Computed values

Ru2Co4NiPtAl8 (I4/mmm)
functional: LDA
volume of the unit cell (32 atoms): 381.8 Å³

cubic Ag₇Li (#225)
functional: LDA
volume of the unit cell (Z = 4): 504.5 Å³

kalsilite AlKSiO₄ (#159)
functional: HSE
volume of the unit cell (14 atoms): 203.8 Å³

tetragonal CuCsRbBr₄ (#119)
functional: r²SCAN
volume of the unit cell (14 atoms): 549.3 Å³

trigonal WTa₅ (#164)
functional: GGA-PBEsol
volume of the unit cell: 103.6 Å³
number of atoms in the cell: 6
volume per atom: 17.26 Å³

monoclinic Al₅LiSb₄Te₂ (#5)
functional: r2SCAN+rVV10
volume of the unit cell (Z = 4): 1402 Å³
volume per atom: 29.20 Å³

cubic Ti₄NiMgO₈ (#216)
functional: MACE-MPA-0 (machine-learned potential)
volume of the unit cell (56 atoms): 625.6 Å³

CdHg3O4 (Pm-3m)
functional: PET-OMAD-S (machine-learned potential)
volume of the unit cell (8 atoms): 110.5 Å³

orthorhombic BaCl2 (Pnma)
functional: PET-OMAD-S (machine-learned potential)
volume of the unit cell: 340.8 Å³
number of atoms in the cell: 12

trigonal LiRbGeF₆ (#149)
functional: WC
volume of the unit cell: 142.4 Å³
number of formula units Z: 1

monoclinic YLaLi₆As₄ (#10)
functional: GGA-PBE
volume of the unit cell (Z = 1): 221.4 Å³

tetragonal ZnK₂Te₂ (#139)
functional: r²SCAN
volume of the unit cell (Z = 2): 443.4 Å³

Hf2TiSSe5 (Cm)
functional: r2SCAN+D3(BJ)
volume of the unit cell: 426.9 Å³
number of formula units Z: 2
volume per atom: 23.71 Å³

Mo2Re2SSe7 (P3m1)
functional: rev-vdW-DF2
volume of the unit cell: 237.8 Å³
number of formula units Z: 1
volume per atom: 19.82 Å³

KLaTi2O6 (Fm-3m)
functional: GGA-PBE
volume of the unit cell: 486.1 Å³
number of formula units Z: 4
volume per atom: 12.15 Å³

monoclinic Al₂In₂Se₃Te (#6)
functional: MACE-MPA-0+D3(BJ) (machine-learned potential)
volume of the unit cell: 230.0 Å³
number of formula units Z: 1
volume per atom: 28.75 Å³

TlBi(PO4)2 (Pm)
functional: r2SCAN+rVV10
volume of the unit cell: 150.1 Å³
number of atoms in the cell: 12

orthorhombic Bi₂CaO₄ (#63)
functional: CHGNet 0.3.0 (machine-learned potential)
volume of the unit cell (Z = 4): 445.5 Å³
volume per atom: 15.91 Å³

Ba3GeO4 (R3m)
functional: r²SCAN
volume of the unit cell (hexagonal axes): 470.4 Å³
number of formula units Z: 3

tetragonal SnZnO₂ (#99)
functional: PBE+D3(BJ)
volume of the unit cell (4 atoms): 67.08 Å³

orthorhombic GeTi₃O₈ (#65)
functional: MACE-MPA-0 (machine-learned potential)
volume of the unit cell: 250.3 Å³
number of atoms in the cell: 24
volume per atom: 10.43 Å³

Mg6Ti2NbPb3 (C2/m)
functional: SevenNet-0 (machine-learned potential)
volume of the unit cell: 513.1 Å³
number of atoms in the cell: 24
volume per atom: 21.38 Å³

LiPbF3 (Cmcm)
functional: r²SCAN
volume of the unit cell: 282.8 Å³
number of atoms in the cell: 20

hexagonal YB (#194)
functional: r2SCAN+rVV10
volume of the unit cell: 136.7 Å³
number of atoms in the cell: 8

orthorhombic AlRhMo₃Nb₃ (#25)
functional: vdW-DF-C09
volume of the unit cell: 127.5 Å³
number of formula units Z: 1

scheelite-type HfGeO₄
functional: r²SCAN
volume of the unit cell: 247.9 Å³
number of atoms in the cell: 24
volume per atom: 10.33 Å³

rhombohedral USc₃K₃S₈ (#166)
functional: r2SCAN+rVV10
volume of the unit cell (hexagonal axes): 1116 Å³
number of atoms in the cell: 45
volume per atom: 24.79 Å³

hexagonal Ti₃Hf (#194)
functional: r²SCAN
volume of the unit cell: 148.7 Å³
number of atoms in the cell: 8

trigonal IrTeCl (#156)
functional: r2SCAN+D3(BJ)
volume of the unit cell (Z = 1): 71.32 Å³
volume per atom: 23.77 Å³

TlHfS2F (P21/m)
functional: r²SCAN
volume of the unit cell (Z = 2): 237.3 Å³

rhombohedral Mg₂BVO₆ (#146)
functional: GGA-PBEsol
volume of the unit cell (hexagonal axes, 30 atoms): 285.2 Å³
volume per atom: 9.507 Å³

Ni3Ga2Ge (P6/mmm)
functional: r²SCAN
volume of the unit cell: 83.22 Å³
number of formula units Z: 1